Simulation summary

- trigonal WMoSe2S2 (P-3m1, no. 164), 600 K: r²SCAN+rVV10 lattice thermal conductivity within one 100 nm grain (a) 22 W/(m K), lattice thermal conductivity within one 100 nm grain (b) 22 W/(m K), lattice thermal conductivity within one 100 nm grain (c) 0.46 W/(m K)
- Ag7ZnF12 (R-3): r2SCAN meta-GGA (remark: metallic, and in good metals electrons carry most of the heat) bulk over shear modulus 2.97, longitudinal sound speed 2.74 km/s, transverse sound speed 1.32 km/s, mean sound speed 1.49 km/s, Debye temperature 162 K, minimum lattice thermal conductivity 0.40 W/(m K)